Calculated properties

Task: estimate the HSE06 result for n = 3 Ruddlesden–Popper Sr4Ti3O10 (shear strain of +4.5% between the [110] and [001] directions).
Answer: calculated Eg (direct) 3.608 eV, E_strained − E_unstrained 7.402 meV atom⁻¹ and shearing stress (τ) 4.208 GPa

Q: What does r2SCAN give for Ni9SnSb2 (P4/mmm)?
A: The Re(ε) at 633 nm is -11 and the dielectric loss factor ε″ at 633 nm wavelength is 20.

Q: What does HSE06 give for CsSr2Br5 (Immm)?
A: The calculated Eg^dir is 5.15 eV and the calculated SOC-corrected band gap is 5.06 eV.

Q: What does r2SCAN give for Tl2Cu2SnTe4 (Fmm2)?
A: The bulk modulus K is 29 GPa.